{"formula": "SnGe5N8", "sg": "Pm, No. 6", "xc": "PBEsol", "unit cell volume [Å³]": 182.3, "number of formula units Z": 1, "volume per atom [Å³]": 13.02}
{"formula": "HfTiSiGe", "sg": "Pm, No. 6", "xc": "PBEsol", "unit cell volume [Å³]": 129.8, "number of atoms in the cell": 8}
{"formula": "CoBiS3", "sg": "C2/m", "xc": "rev-vdW-DF2", "unit cell volume [Å³]": 434.9, "number of formula units Z": 4}
{"formula": "Ti6InSb2", "sg": "P-62m, No. 189", "xc": "SevenNet-l3i5 (machine-learned potential)", "remark": "doubtful: it relaxed to a cell whose proportions differ from the given one's by over 8%", "unit cell volume (Z = 1) [Å³]": 169.7}
{"formula": "Ba3Li3CdAu4", "sg": "Cm, No. 8", "xc": "r2SCAN", "unit cell volume [Å³]": 582.0, "number of formula units Z": 2}
{"formula": "Bi2Te3", "sg": "Pnma", "xc": "GFN1-xTB (tight binding)", "unit cell volume [Å³]": 582.8, "number of atoms in the cell": 20, "volume per atom [Å³]": 29.14}
{"formula": "In3GaAl2Sb6", "sg": "Pmm2, No. 25", "xc": "PBEsol", "unit cell volume (Z = 1) [Å³]": 380.7, "volume per atom [Å³]": 31.73}
{"formula": "CuInZrTe3", "sg": "P21/m", "xc": "r2SCAN+rVV10", "unit cell volume [Å³]": 338.6, "number of formula units Z": 2}
{"formula": "ZrTaS", "sg": "P4/nmm", "xc": "r2SCAN", "unit cell volume (Z = 2) [Å³]": 110.5, "volume per atom [Å³]": 18.41}
{"formula": "YFeOs", "sg": "Imma, No. 74", "xc": "r2SCAN", "unit cell volume [Å³]": 208.4, "number of formula units Z": 4, "volume per atom [Å³]": 17.37}
{"formula": "CsNa2Au3Sb2", "sg": "R-3m, No. 166", "xc": "HSE06", "unit cell volume (hexagonal axes, Z = 3) [Å³]": 701.3}
{"formula": "Cs2RbCoF6", "sg": "Fm-3m, No. 225", "xc": "r2SCAN", "unit cell volume [Å³]": 738.4, "number of formula units Z": 4}
{"formula": "SrMn2AsP", "sg": "I4mm, No. 107", "xc": "r2SCAN", "unit cell volume (Z = 2) [Å³]": 207.8}
{"formula": "rock-salt SiC", "sg": "Fm-3m", "xc": "PBEsol", "unit cell volume [Å³]": 65.79, "number of atoms in the cell": 8}
{"formula": "SnHgSeTe", "sg": "Pmm2", "xc": "r2SCAN", "unit cell volume [Å³]": 116.6, "number of atoms in the cell": 4, "volume per atom [Å³]": 29.16}
{"formula": "Fe2Ni5", "sg": "R-3m, No. 166", "xc": "MACE-MPA-0 (machine-learned potential)", "unit cell volume (hexagonal axes) [Å³]": 235.6, "number of formula units Z": 3}
{"formula": "Cd3SnSeTe3", "sg": "R3m, No. 160", "xc": "PBEsol", "unit cell volume (hexagonal axes) [Å³]": 640.1, "number of formula units Z": 3, "volume per atom [Å³]": 26.67}
{"formula": "boron phosphide", "sg": "P-3m1, No. 164", "xc": "r2SCAN", "unit cell volume [Å³]": 140.3, "number of formula units Z": 6}
{"formula": "GdBr2I", "sg": "Cmcm, No. 63", "xc": "r2SCAN", "unit cell volume (16 atoms) [Å³]": 535.5, "volume per atom [Å³]": 33.47}
{"formula": "Al3B3As4Sb2", "sg": "P3m1, No. 156", "xc": "MACE-MPA-0 (machine-learned potential)", "unit cell volume (Z = 1) [Å³]": 242.0}
{"formula": "Ru2Rh3Pt2", "sg": "C2/m", "xc": "LDA", "unit cell volume [Å³]": 190.9, "number of atoms in the cell": 14}
{"formula": "YMg2Cu4", "sg": "I4/mmm", "xc": "r2SCAN", "unit cell volume (Z = 2) [Å³]": 228.3}
{"formula": "platinum", "sg": "Fm-3m, No. 225", "xc": "optB88-vdW", "unit cell volume (4 atoms) [Å³]": 63.11, "volume per atom [Å³]": 15.78}
{"formula": "RbLi2AcBi2", "sg": "P-3m1", "xc": "r2SCAN", "unit cell volume [Å³]": 202.2, "number of formula units Z": 1}